When cubic TaCsO3 is calculated with CHGNet 0.3.0 (machine-learned potential), the unit cell volume is 70.90 Å³, the number of atoms in the cell is 5 and the volume per atom is 14.18 Å³.
We ran HSE06+D3 on tetragonal ScBiO4 (space group No. 125) and found that its volume of the unit cell is 135.8 Å³ and its number of formula units Z is 2.
When monoclinic Au2BaSb2 (space group No. 11) is calculated with r2SCAN+rVV10, the unit cell volume (Z = 2) is 262.6 Å³ and the volume per atom is 26.26 Å³.
When tetragonal RuNiSrGe2 (space group No. 119) is calculated with AM05, the volume of the unit cell is 179.9 Å³ and the number of formula units Z is 2.
We ran r²SCAN on Y3AlN (space group Pm-3m) and found that its unit cell volume (5 atoms) is 108.5 Å³.
When NiAsTe (space group Pmn21) is calculated with r2SCAN+rVV10, the volume of the unit cell (6 atoms) is 115.2 Å³ and the volume per atom is 19.19 Å³.
We ran r²SCAN on tetragonal Pt4Mg5Y9 (space group No. 123) and found that its conventional cell volume is 456.8 Å³ and its number of formula units Z is 1.
When Sr3Sc2O5Se (space group P4/mmm) is calculated with GGA-PBEsol, the cell volume V (Z = 1) is 178.7 Å³ and the volume per atom is 16.25 Å³.
We ran GGA-PBEsol on TlInS2 (space group I4/mcm) and found that its unit cell volume is 396.5 Å³ and its number of atoms in the cell is 16.
We ran GGA-PBEsol on Gd4GeAsSe2 (space group P2/m) and found that its volume of the unit cell is 195.7 Å³, its number of atoms in the cell is 8 and its volume per atom is 24.46 Å³.
When orthorhombic Li2Si2O5 (space group No. 37) is calculated with r²SCAN, the volume of the unit cell (Z = 4) is 406.1 Å³.
When monoclinic Zn16Ca7GeSb16 (space group No. 8) is calculated with HSE06, the unit cell volume (Z = 2) is 2042 Å³ and the volume per atom is 25.53 Å³.
We ran GGA-PBEsol on tetragonal AgEuTeF (space group No. 129) and found that its cell volume (8 atoms) is 168.2 Å³ and its volume per atom is 21.03 Å³.
When Au is calculated with r²SCAN, the volume of the conventional unit cell (4 atoms) is 70.30 Å³ and the volume per atom is 17.57 Å³.
We ran MACE-MPA-0 (machine-learned potential) on rhombohedral Ni4Mo (space group No. 166) and found that its cell volume (hexagonal axes) is 179.9 Å³, its number of formula units Z is 3 and its volume per atom is 11.99 Å³.
We ran GGA-PBEsol on tetragonal Cd4Sb2Se (space group No. 139) and found that its unit cell volume (Z = 2) is 397.2 Å³ and its volume per atom is 28.37 Å³.